[DFT-r2SCAN] BaCa2UN4 (Fmm2, No. 42): volume of the unit cell = 539.5 Å³, number of formula units Z = 4